Simulation summary

crystal, symmetry, theory, ρ × λ [10⁻¹⁶ Ω m²], ρ × λ (best axis) [10⁻¹⁶ Ω m²], spin polarization of the current (negative for minority spin) [%]
NaSc2ZrO2N2, R-3m, r2SCAN+rVV10, 25.5, 17.0, 0.00